First-principles data

formula, symmetry, case, functional, remark, result
Mg4O9Sb2, "P-3c1, no. 165", "Cl_O, Wyckoff site 12g, x = 0.03, y = 0.35, z = 0.91, growth conditions minimizing the defect's E_form", r2SCAN with HSE06 band edges, further charges may be stable, midgap formation energy 1.82 eV
HgBePO4, Pna21, -, r²SCAN, -, E_form -2.17 eV atom⁻¹
plutonium diselenide (PuSe2), "P4/nmm, no. 129", (001)-plane biaxial strain: +0.5%, TASK, -, density of states within about 0.2 eV of the Fermi energy 0.906 states/eV per atom; electron spin polarization in an energy window around E_F 85.99 %; largest local spin magnetic moment μ_spin 5.171 μB
NiSbTe, "P21/c, no. 14", -, r²SCAN, -, ε_2 at 3 eV excluding the intraband (Drude) term 16; ε_2 at 5 eV excluding the intraband (Drude) term 7.0
LaCuOTe, P4/nmm, -, r²SCAN, has imaginary modes, phonon ω_min (imaginary modes negative) -24 cm-1; phonon cutoff frequency 511 cm-1; maximum longitudinal phonon frequency at the Gamma point 511 cm-1
2H-CuO2Sc, "P63/mmc, no. 194", "+1.5% strain along [0001], no Poisson relaxation", GLLB-SC, -, CBM effective mass 0.72 m0
Au5In, "P4/mmm, no. 123", -, PET-OMAD-S (machine-learned potential), -, elastic tensor component C44 20.43 GPa; Poisson's ratio (Voigt–Reuss–Hill average) 0.447
Fe6Ni2PdPt3, "P4/mmm, no. 123", -, GGA-PBEsol, -, elastic tensor component C13 160.6 GPa; elastic tensor component C33 323.2 GPa; elastic tensor component C44 131.9 GPa; largest local spin magnetic moment μ_spin 2.876 μB; Poisson's ratio (Voigt–Reuss–Hill average) 0.288; polycrystalline longitudinal elastic wave velocity v_l 5.383 km s⁻¹
Ba6O2Sb3, "I4/mmm, no. 139", -, r2SCAN+rVV10, -, distance between the nearest barium and oxygen atoms 2.52 Å; distance between the nearest barium and antimony atoms 3.55 Å
Ba4SeTe3, "Cmmm, no. 65", "V_Ba^0 (next to 2 Se and 4 Te), 32-site supercell", r2SCAN+D3(BJ), "doubtful: the moment doesn't fit the electron count, so bands are partly filled on this k-mesh", M_tot per cell 1.538 μB; largest local spin magnetic moment μ_spin 0.408 μB
ruthenium tetroxide (RuO4), "C2/c, no. 15", "-3% equibiaxial strain in (100), other strain components zero", G0W0+BSE, -, lowest optically allowed excitonic transition energy 3.726 eV
Li3PPt2, "I41/amd, no. 141", -, r²SCAN, -, E_form -0.77 eV atom⁻¹